Computed values

Re$_2$Al in I4/mmm was studied in r2SCAN, where its unit cell volume (Z = 2) equals 85.20 Å³ and its volume per atom equals 14.20 Å³. CuAu-type InGaAs$_2$ was studied in r2SCAN, where its cell volume V equals 102.1 Å³, its number of formula units Z equals 1 and its volume per atom equals 25.53 Å³. Within r2SCAN, Ta$_4$FeSi in P4/mcc is found to have a unit cell volume (12 atoms) of 191.8 Å³. HfMoZn4 in F-43m was studied in SevenNet-0 (machine-learned potential), where its cell volume V (24 atoms) equals 362.0 Å³ and its volume per atom equals 15.09 Å³.